First-principles data

## amorphous Ga2Ti2O7 on monolayer WS2
r2SCAN with hybrid band edges results
remark: a learned potential made the glass; this method failed its lab check
electron barrier height: 0.601 eV
hole barrier height: 2.67 eV

## a-Nb0.9Si0.1O2.45–4H-SiC interface
r2SCAN with hybrid band edges results
remark: a learned potential made the glass; this method failed a lab check: barrier for electrons
electron barrier height: -0.428 eV

## Y3Si5 on Si (111), with interfacial Bi
r2SCAN with HSE06 band edges results
remark: this method failed its lab check
n-type Schottky barrier: 0.04 eV
p-type Schottky barrier: 1.07 eV

## Ag (110) on top of Cu2GeSe3 (010)
r2SCAN+rVV10 with HSE06 band edges results
remark: this method failed a lab check: a barrier's change between two metals on one substrate
n-type Schottky barrier: 0.0335 eV
p-type Schottky barrier: 0.450 eV

## Fd-3m TiW(100) [bcc (100)] on Fm-3m KBr(100)
r2SCAN+rVV10 with HSE06 band edges results
remark: this method failed a lab check: a barrier's change between two metals on one substrate
n-type Schottky barrier: 0.726 eV
p-type Schottky barrier: 4.79 eV

## TiAl (101)–LaAlO3 (10−10) (rhombohedral perovskite structure) interface
r2SCAN+rVV10 with HSE06 band edges results
n-type Schottky barrier: 1.31 eV

## Pd3B on 3C-SiC(110)
r2SCAN with HSE06 band edges results
remark: this method failed its lab check
n-type Schottky barrier: 0.45 eV
p-type Schottky barrier: 1.77 eV

## monolayer SnSe on RuAl(110)
r2SCAN+rVV10 with HSE06 band edges results
remark: the sheet didn't stay whole; this method failed a lab check: a barrier's change between two contacts, against spectra
n-type Schottky barrier: 0.638 eV
p-type Schottky barrier: 0.907 eV

## HoRh (110) on top of Cu2CdSiTe4 (110)
r2SCAN+rVV10 with HSE06 band edges results
remark: this method failed a lab check: a barrier's change between two metals on one substrate; 4f levels left out
n-type Schottky barrier: 0.64 eV
p-type Schottky barrier: 0.50 eV

## As in place of Si at the interface of NiSi(001) on Si(001), 1.12×10¹⁴ per cm²
HSE06 hybrid DFT results
remark: an idealized interface; the same calculation in r2SCAN failed its lab check
n-type Schottky barrier height: 0.75 eV
barrier height for hole injection from the contact: 0.40 eV

## Cr3Si on Si (001), with interfacial Sb
r2SCAN with HSE06 band edges results
remark: this method failed its lab check
n-type Schottky barrier: 0.49 eV
p-type Schottky barrier: 0.63 eV

## ZrW2 on 6H-SiC(0001)
r2SCAN with HSE06 band edges results
remark: this method failed its lab check
n-type Schottky barrier: 0.88 eV
p-type Schottky barrier: 2.03 eV

## Cd on AlGaSb2(001)
r2SCAN with HSE06 band edges results
remark: this method failed a lab check: a barrier's change between two contacts on one III–V crystal; this method failed a lab check: a barrier's change between two nitrides or other such compounds on Si or Ge
n-type Schottky barrier: 0.664 eV
p-type Schottky barrier: 0.184 eV

## Cd on InGaAs2(001)
r2SCAN with HSE06 band edges results
remark: this method failed a lab check: a barrier's change between two contacts on one III–V crystal; this method failed a lab check: a barrier's change between two nitrides or other such compounds on Si or Ge
n-type Schottky barrier: 0.205 eV
p-type Schottky barrier: 0.314 eV

## Ti2Pd3 on BAs (001)
r2SCAN with HSE06 band edges results
remark: this method failed its lab check
n-type Schottky barrier: 1.23 eV
p-type Schottky barrier: 0.53 eV

## In on 3C-SiC(110)
r2SCAN with HSE06 band edges results
remark: this method failed its lab check
n-type Schottky barrier: 0.70 eV
p-type Schottky barrier: 1.53 eV
experiment: In on SiC (6H): Schottky barrier for electrons = 0.84 eV (300 K, n-type, I-V)

## Ir (001)–Cu2O (111) (cuprite structure) interface
r2SCAN+rVV10 with HSE06 band edges results
n-type Schottky barrier: 1.19 eV

## TiSi (110) on top of CaS (100)
r2SCAN+rVV10 with HSE06 band edges results
remark: this method failed a lab check: a barrier's change between two metals on one substrate
n-type Schottky barrier: 1.17 eV
p-type Schottky barrier: 2.23 eV

## R-3m B13C2(01-15) on Fd-3m Si(110)
r2SCAN+rVV10 with HSE06 band edges results
remark: this method failed a lab check: a barrier's change between two metals on one substrate
n-type Schottky barrier: 0.815 eV
p-type Schottky barrier: 0.301 eV

## NbP (001) on top of AgInSe2 (110)
r2SCAN+rVV10 with HSE06 band edges results
remark: this method failed a lab check: a barrier's change between two metals on one substrate
n-type Schottky barrier: -0.0682 eV
p-type Schottky barrier: 0.951 eV

## ErAu on c-BN (001)
r2SCAN with HSE06 band edges results
remark: this method failed its lab check; 4f levels left out
n-type Schottky barrier: 3.13 eV
p-type Schottky barrier: 2.65 eV

## IrSn2 on 3C-SiC (001)
r2SCAN with HSE06 band edges results
remark: this method failed its lab check
n-type Schottky barrier: 0.67 eV
p-type Schottky barrier: 1.55 eV

## Ta2GaC (0001) on top of CsS (011)
r2SCAN+rVV10 with HSE06 band edges results
remark: this method failed a lab check: a barrier's change between two metals on one substrate
n-type Schottky barrier: 2.60 eV
p-type Schottky barrier: 0.11 eV

## amorphous Si0.6Ca0.4O1.6 on GaP
r2SCAN with hybrid band edges results
remark: a learned potential made the glass; this method failed its lab check
electron barrier height: 2.40 eV
hole barrier height: 3.248 eV

## Co(0001) on Si2N2O(010) (sinoite structure)
r2SCAN+rVV10 with HSE06 band edges results
n-type Schottky barrier: 3.89 eV

## TiN (100) on top of BaZnO2 (01-12)
r2SCAN+rVV10 with HSE06 band edges results
remark: this method failed a lab check: a barrier's change between two metals on one substrate
n-type Schottky barrier: 0.514 eV
p-type Schottky barrier: 3.47 eV

## Zr5Ge3 (10-10) on top of cubic GaN (110)
r2SCAN+rVV10 with HSE06 band edges results
remark: this method failed a lab check: a barrier's change between two metals on one substrate
n-type Schottky barrier: 0.752 eV
p-type Schottky barrier: 2.25 eV

## NiSi on CdSe(000-1)
r2SCAN with HSE06 band edges results
remark: this method failed a lab check: a barrier's change between two contacts on one III–V crystal; this method failed a lab check: a barrier's change between two nitrides or other such compounds on Si or Ge
n-type Schottky barrier: 0.20 eV
p-type Schottky barrier: 1.22 eV

## Hf2Ni on AlGaSb2 (110)
r2SCAN with HSE06 band edges results
remark: this method failed its lab check
n-type Schottky barrier: 0.33 eV
p-type Schottky barrier: 0.52 eV

## a-Hf0.9Ga0.1O1.42N0.35–GaP interface
r2SCAN with hybrid band edges results
remark: a learned potential made the glass; this method failed its lab check
electron barrier height: 0.871 eV
hole barrier height: 1.639 eV

## amorphous Ga0.5La0.5O1.09N0.27 on 4H-SiC
r2SCAN with hybrid band edges results
remark: a learned potential made the glass; this method failed a lab check: barrier for electrons
electron barrier height: -0.02 eV

## YPt3 on GaN(000-1)
r2SCAN with HSE06 band edges results
remark: this method failed its lab check
n-type Schottky barrier: 0.32 eV
p-type Schottky barrier: 2.84 eV